At the HSE06 level, a substitutional nitrogen impurity at the sulfur site in monoclinic Ag2In2SeS3 in C2 (2b (0, 0.25, 0.5)) shows a transition level ε(0/1-) measured from the VBM of 0.42 eV and a transition level ε(0/1-) measured down from the CBM of 0.92 eV.
At the r²SCAN level, a defect pair of the oxygen vacancy and a substitutional aluminum impurity at the silicon site in sinoite (Si2N2O) shows a transition level ε(1+/1-) measured from the VBM of 1.44 eV.
At the DD-RSH-CAM level, Li on Mg's site in Mg2GeSiN4 in Pmn21 (remark: further charges may be stable) shows a transition level ε(1+/0) measured from the VBM of 0.54 eV, a transition level ε(1+/0) measured down from the CBM of 4.28 eV, a transition level ε(0/1-) measured from the VBM of 1.52 eV and a transition level ε(0/1-) measured down from the CBM of 3.30 eV.
According to HSE06, a substitutional zirconium impurity at the bismuth site in alpha-Bi2O2(SeO3) in Aem2 (8d: 0.11, 0.09, 0.47) (remark: further charges may be stable) has a transition level ε(1+/0) measured from the VBM of 3.05 eV and a transition level ε(1+/0) measured down from the CBM of 1.01 eV.
According to HSE06, Ge vacancy in SnGeTe2 in R3m has a transition level ε(0/1-) measured from the VBM of 0.00 eV, a transition level ε(0/1-) measured down from the CBM of 0.28 eV, a transition level ε(1-/2-) measured from the VBM of 0.03 eV and a transition level ε(1-/2-) measured down from the CBM of 0.25 eV.
At the HSE06 level, a substitutional fluorine impurity at the oxygen site in tetragonal KAgO in I4/mmm shows a transition level ε(1+/0) measured from the VBM of 2.01 eV, a transition level ε(1+/0) measured down from the CBM of 0.93 eV, a transition level ε(0/1-) measured from the VBM of 2.42 eV and a transition level ε(0/1-) measured down from the CBM of 0.52 eV.
At the DD-RSH-CAM level, Al on Mg's site in MgCd2ZnSe4 in I-4 shows a transition level ε(1+/0) measured from the VBM of 2.82 eV and a transition level ε(1+/0) measured down from the CBM of 0.03 eV.
According to HSE06, the hydrogen interstitial in orthorhombic SrCuScSe2S in Cmcm has a transition level ε(1+/1-) measured from the VBM of 1.19 eV and a transition level ε(1+/1-) measured down from the CBM of 0.43 eV.
According to DD-RSH-CAM, Si on B's site in BiBO3 in P21/c has a transition level ε(1+/0) measured from the VBM of 3.98 eV, a transition level ε(1+/0) measured down from the CBM of 1.40 eV, a transition level ε(0/1-) measured from the VBM of 4.70 eV and a transition level ε(0/1-) measured down from the CBM of 0.68 eV.
According to r2SCAN with HSE06 band edges, the vanadium vacancy in brannerite-type ZnV2O6 in C2/m (remark: further charges may be stable) has a transition level ε(1+/0) measured from the VBM of 1.22 eV, a transition level ε(1+/0) measured down from the CBM of 2.59 eV, a transition level ε(0/1-) measured from the VBM of 1.47 eV, a transition level ε(0/1-) measured down from the CBM of 2.35 eV, a transition level ε(1-/5-) measured from the VBM of 2.46 eV and a transition level ε(1-/5-) measured down from the CBM of 1.36 eV.
At the r2SCAN with HSE06 band edges level, a substitutional magnesium impurity at the lanthanum site in tetragonal La2Ag2O2TeSe in P4mm (1b (0.5, 0.5, 0.6)) shows a transition level ε(0/1-) measured from the VBM of 0.03 eV and a transition level ε(0/1-) measured down from the CBM of 2.02 eV.
According to HSE06, Al on Zn's site in ZnAl2Te4 in I-4 has a transition level ε(1+/1-) measured from the VBM of 2.15 eV and a transition level ε(1+/1-) measured down from the CBM of 0.29 eV.
According to r2SCAN with HSE06 band edges, a substitutional aluminum impurity at the beryllium site in tetragonal Zn3BeS4 in I-42m (remark: further charges may be stable) has a transition level ε(1+/1-) measured from the VBM of 3.68 eV and a transition level ε(1+/1-) measured down from the CBM of 0.32 eV.
At the HSE06 level, a substitutional lithium impurity at the magnesium site in orthorhombic MgScGaO4 in Imma (remark: further charges may be stable) shows a transition level ε(0/1-) measured from the VBM of 0.87 eV and a transition level ε(0/1-) measured down from the CBM of 3.90 eV.
According to DD-RSH-CAM, Na vacancy in NaAlSiO4 in Pca21 (site 4a at 0.02 0.05 0) (remark: further charges may be stable) has a transition level ε(0/1-) measured from the VBM of 2.93 eV and a transition level ε(0/1-) measured down from the CBM of 6.75 eV.
According to r2SCAN with HSE06 band edges, the oxygen vacancy in triclinic Cu2WO4 in P-1 (atomic position 2i: 0.49, 0.45, 0.66) (remark: further charges may be stable) has a transition level ε(1+/0) measured from the VBM of 1.14 eV and a transition level ε(1+/0) measured down from the CBM of 1.19 eV.